DFT results

DFT-HSE06 predicts that CsRbS [F-43m] has an average volume per atom of 42.6 Å³/atom.
DFT-r2SCAN gives ordered YAl₀.₂₅In₀.₇₅O₃ [P1̄] (remark: doubtful) a hole effective mass m_h* harmonically averaged over directions of 1.519 m0.
DFT-r2SCAN gives VHfGe [P4/nmm] a hafnium 5d density of states at the Fermi energy per eV per hafnium atom of 0.41, a vanadium 3d density of states at the Fermi energy per eV per vanadium atom of 0.71, a germanium 4s density of states at the Fermi energy per eV per germanium atom of 0.003 and a germanium 4p density of states at the Fermi energy per eV per germanium atom of 0.045.
DFT-HSE06 gives a Be–Li defect pair (Be_{Ga}–Li_{Ga}) in wurtzite GaN [P6₃mc] (remark: the host may rearrange around Be_Ga–Li_Ga(+1)) an association energy (Be_{Ga}[0] + Li_{Ga}[+] ⇌ (Be_{Ga}–Li_{Ga})[+], isolated defects minus complex) of 1.27 eV.
DFT-r2SCAN gives LaN₂ [C2/c] a ħω_p (intraband, unscreened) of 4.94 eV, a lowest of the three principal unscreened plasma energies of 2.93 eV, an energy of the lowest plasmon mode of 2.47 eV, a photon-energy span of the clear window above the plasmon of 0.33 eV and a solar absorptance of an opaque sample of 44 %.
DFT-HSE06 gives a random solid solution of LaSc₀.₈₇₅Lu₀.₁₂₅O₃ [Pnma] a theoretical E_g (with SOC) of 5.60 eV, a theoretical band gap bowing parameter of 0.50 eV and an optical bowing coefficient including spin–orbit interaction of 2.53 eV.
DFT-r2SCAN predicts that Zn₂Au₂Cu₃ [C2/m] has an average QTAIM atomic volume of Cu of 12.3 Å^3, an average QTAIM atomic volume of Au of 18.6 Å^3 and an average QTAIM atomic volume of Zn of 11.7 Å^3.
r2SCAN+rVV10 gives ZrS(001)/TiSi(210) an interfacial work of separation of 1.15 J/m^2, a shortest nearest-neighbour distance across the interface of 2.48 Å and a contact potential V_c of -1.18 eV.
DD-RSH-CAM predicts that a Ni-for-Cu substitution in wurtzite-stannite CdCu₂SiS₄ has a charge-state transition level (+/0) referenced to the VBM of 1.99 eV and a charge-state transition level (+/0) under the CBM of 1.01 eV.
r2SCAN+U shifted to the HSE06 gap predicts that U₂O₉P₂ [Cmce] has a zero-frequency electronic refractive index of 1.72, a clamped-ion dielectric permittivity ε(∞) of 2.98, a 589 nm refractive index of 1.75, an optical birefringence (λ → ∞) of 0.097, a 589 nm birefringence of 0.102 and an Abbe coefficient of 41.
HSE06 + SOC gives the junction between Ga₀.₅Al₀.₅P and Ga₀.₈₁₂₅In₀.₁₈₇₅P, (001) orientation, at the in-plane lattice constant of Al₀.₃₇₅Ga₀.₆₂₅P a conduction band offset (Ga0.8125In0.1875P relative to Ga0.5Al0.5P) of 0.244 eV, a valence band offset (Ga0.5Al0.5P relative to Ga0.8125In0.1875P) of -0.382 eV, a theoretical E_g(Ga0.5Al0.5P) of 2.233 eV and a theoretical E_g(Ga0.8125In0.1875P) of 2.095 eV.
DFT-r2SCAN gives MgPd15In4 [P4/mmm] a palladium 4d density of states at the Fermi energy per eV per palladium atom of 0.79, an indium 5s density of states at the Fermi energy per eV per indium atom of 0.20 and an indium 5p density of states at the Fermi energy per eV per indium atom of 0.16.
r2SCAN with HSE06 band edges predicts that crystalline MoNbC₂ on amorphous HfO₂, interfacial oxygen 7 nm⁻² (remark: a learned potential made the glass; doubtful) has a Φ_Bp of 3.354 eV.
DFT-r2SCAN predicts that CsSiB₃O₇ [Pna2₁] (remark: signs depend on the cell's orientation) has a linear electro-optic coefficient r33 of -1.03 pm/V, a linear electro-optic coefficient r23 of 0.88 pm/V, a linear electro-optic coefficient r42 of 0.67 pm/V, a linear electro-optic coefficient r51 of 0.51 pm/V and a linear electro-optic coefficient r13 of 0.51 pm/V.
r2SCAN+rVV10 gives C₂H₃N [P2₁/c] a m_h* along [101̄] of 3.6 m0, an effective mass of holes in the b direction of 7.3 m0 and a hole effective mass at 25° from the a* axis of 25 m0.
SevenNet-l3i5 (machine-learned potential) gives SnCs₂TeO₆ [R3] a stiffness matrix element C44 of 17.82 GPa, a VRH Poisson's ratio of 0.254, a longitudinal wave speed c_L in a polycrystal of 3.605 km/s, a transverse acoustic velocity v_T in polycrystalline form of 2.070 km/s and a Debye temperature derived from elastic moduli of 250.8 K.